BaCaNb2O6 (space group R32)
functional: G0W0@r²SCAN
quasiparticle band narrowing at the Fermi energy (G₀W₀ on top of r²SCAN): 7 %
r2SCAN+G0W0 occupied QP bandwidth: 0.98 eV
G0W0 quasiparticle weight at the Fermi level (r2SCAN starting point): 0.63